compound	experiment	method	remark	result
gallium phosphide (110) with a chromium overlayer	Cr on GaP: Schottky barrier for electrons = 1.19 eV ((111) face, 300 K, n-type, chemically etched surface)	r2SCAN with HSE06 band edges	this method failed a lab check: a barrier's change between two contacts on one III–V crystal; this method failed a lab check: a barrier's change between two nitrides or other such compounds on Si or Ge	ΦBn 0.85 eV; ΦBp 1.38 eV
Fm-3m aluminum (100)/P42/nmc hafnium oxide (001) interface	Al on HfO2: Schottky barrier for electrons = 1.28 eV (film)	r2SCAN+rVV10 with HSE06 band edges	this method failed a lab check: a barrier's change between two metals on one substrate	ΦBn 1.26 eV; ΦBp 5.04 eV
CdZnTe2 (001) with a Mo3Ga overlayer	-	r2SCAN with HSE06 band edges	this method failed its lab check	ΦBn 1.00 eV; ΦBp 0.47 eV
P4/mmm NbIr(101) on P3121 AlAsO4(01-12)	-	r2SCAN+rVV10 with HSE06 band edges	this method failed a lab check: a barrier's change between two metals on one substrate	ΦBn 1.25 eV; ΦBp 4.98 eV
Cd2SeTe (001) with a tungsten carbide overlayer	-	r2SCAN with HSE06 band edges	this method failed a lab check: a barrier's change between two contacts on one III–V crystal; this method failed a lab check: a barrier's change between two nitrides or other such compounds on Si or Ge	ΦBn -0.144 eV; ΦBp 1.24 eV
titanium carbide (100)/1L-Sb2Te3	-	r2SCAN+rVV10 with HSE06 band edges	this method failed a lab check: a barrier's change between two contacts, against spectra	ΦBn 0.0486 eV; ΦBp 0.685 eV
silicon (110) with a dihafnium silicide overlayer, with Al segregated at the interface	-	r2SCAN with HSE06 band edges	this method failed its lab check	ΦBn 0.42 eV; ΦBp 0.70 eV
zirconium silicon sulfide/1L-SnS	-	r2SCAN+rVV10 with HSE06 band edges	this method failed a lab check: a barrier's change between two contacts, against spectra	ΦBn 1.61 eV; ΦBp 0.529 eV
amorphous Ta0.6Si0.4O2.3 on Si	-	r2SCAN with hybrid band edges	a learned potential made the glass; this method failed its lab check	electron barrier height 0.923 eV; hole barrier height 4.34 eV
titanium disulfide/1L-GaTe	-	r2SCAN+rVV10 with HSE06 band edges	this method failed a lab check: a barrier's change between two contacts, against spectra	ΦBn 1.78 eV; ΦBp 0.344 eV
gallium nitride covered by a-Sc0.6Hf0.4O1.7	-	r2SCAN with hybrid band edges	a learned potential made the glass; this method failed a lab check: barrier for electrons	electron barrier height 1.791 eV
gallium phosphide (110) with a palladium silicide overlayer	-	r2SCAN with HSE06 band edges	this method failed a lab check: a barrier's change between two contacts on one III–V crystal; this method failed a lab check: a barrier's change between two nitrides or other such compounds on Si or Ge	ΦBn 1.29 eV; ΦBp 0.944 eV
P4/nmm zirconium silicon selenide (001)/Ama2 Sr2GeSe4 (010) interface, lattice match 2	-	r2SCAN+rVV10 with HSE06 band edges	this method failed a lab check: a barrier's change between two metals on one substrate	ΦBn 2.17 eV; ΦBp 0.460 eV
R-3m PdCoO2 (0001)/P21/m vanadium pentoxide (001) interface	-	r2SCAN+rVV10 with HSE06 band edges	this method failed a lab check: a barrier's change between two metals on one substrate	ΦBn 0.34 eV; ΦBp 2.50 eV
Fm-3m nickel (111)/R-3m Ca2PI (0001) interface	-	r2SCAN+rVV10 with HSE06 band edges	this method failed a lab check: a barrier's change between two metals on one substrate	ΦBn 1.19 eV; ΦBp 1.14 eV
chromium (110)/1L-MoS2	-	r2SCAN+rVV10 with HSE06 band edges	the sheet didn't stay whole; this method failed a lab check: a barrier's change between two contacts, against spectra	ΦBn 0.858 eV; ΦBp 1.22 eV
Im-3m W(110) on P-4m2 AlGaAs2(100) [zincblende (110)], fit 2	-	r2SCAN+rVV10 with HSE06 band edges	this method failed a lab check: a barrier's change between two metals on one substrate	ΦBn 0.583 eV; ΦBp 1.17 eV
silicon (001) with a trinickel silicide overlayer, with Be segregated at the interface	-	r2SCAN with HSE06 band edges	this method failed its lab check	ΦBn 0.61 eV; ΦBp 0.51 eV
Pm-3n Nb3Au (110)/R-3 zinc metatitanate (10-14) interface	-	r2SCAN+rVV10 with HSE06 band edges	this method failed a lab check: a barrier's change between two metals on one substrate	ΦBn 0.78 eV; ΦBp 3.99 eV
Pnma dicobalt silicide (100)/Fd-3m carbon (100) interface	-	r2SCAN+rVV10 with HSE06 band edges	this method failed a lab check: a barrier's change between two metals on one substrate	ΦBn 4.40 eV; ΦBp 0.90 eV
silicon (110) with a lutetium monosilicide overlayer, with F segregated at the interface	-	r2SCAN with HSE06 band edges	this method failed its lab check	ΦBn 0.35 eV; ΦBp 0.77 eV
Pm-3m NbIr3 (100)/P63/m silicon nitride (10-10) interface	-	r2SCAN+rVV10 with HSE06 band edges	this method failed a lab check: a barrier's change between two metals on one substrate	ΦBn 3.59 eV; ΦBp 2.20 eV
yttrium (0001)/1L-GaSe	-	r2SCAN+rVV10 with HSE06 band edges	the sheet didn't stay whole; this method failed a lab check: a barrier's change between two contacts, against spectra	ΦBn 1.95 eV; ΦBp 1.04 eV
Cr3Si on Cd2SeTe(110)	-	r2SCAN with HSE06 band edges	this method failed a lab check: a barrier's change between two contacts on one III–V crystal; this method failed a lab check: a barrier's change between two nitrides or other such compounds on Si or Ge	ΦBn -0.181 eV; ΦBp 1.28 eV